DFT results

EuC2 (space group I4/mmm, tetragonal) by r²SCAN → Fermi-level density of states 0.82 per eV per atom
Bi5InCd2 (space group Cm, monoclinic) by r2SCAN+rVV10 → Fermi-level density of states 0.40 per eV per atom
Ga2Rh2La3 (space group Pbcm, orthorhombic) by r²SCAN → Fermi-level density of states 0.50 per eV per atom
Bi4Ga4CdS (space group R3m, rhombohedral) by r2SCAN+rVV10 → Fermi-level density of states 0.018 per eV per atom
Eu2YbTaO6 (space group C2/m) by r²SCAN → Fermi-level density of states 1.17 per eV per atom
Fe2Co5Pt5 (space group C2/m) by r²SCAN → Fermi-level density of states 0.65 per eV per atom
Al2Ir2Mn2TaHf (space group P-4m2, tetragonal) by r²SCAN → Fermi-level density of states 0.51 per eV per atom
Zn4Ni5Co (space group P4/mmm, tetragonal) by r²SCAN → Fermi-level density of states 0.43 per eV per atom
PbTlK2Br6 (space group P21/c, monoclinic) by r2SCAN+rVV10 → Fermi-level density of states 0.43 per eV per atom
Sc4MgCu2Au (space group R-3m) by r²SCAN → Fermi-level density of states 0.82 per eV per atom
SnGa6In5 (space group C2/m, monoclinic) by r²SCAN → Fermi-level density of states 0.39 per eV per atom
BiLa3N (space group Pm-3m, cubic) by r2SCAN+rVV10 → Fermi-level density of states 0.79 per eV per atom
Sc4CoCu2 (space group Cmmm) by r²SCAN → Fermi-level density of states 0.49 per eV per atom
Mn3Sb2 (space group R-3m) by r²SCAN → Fermi-level density of states 0.49 per eV per atom
GaPd4Ca2Si3 (space group P-4m2, tetragonal) by r²SCAN → Fermi-level density of states 0.46 per eV per atom
ordered Hf0.25Zr0.75N (space group R-3m, rhombohedral) by r²SCAN → Fermi-level density of states 0.30 per eV per atom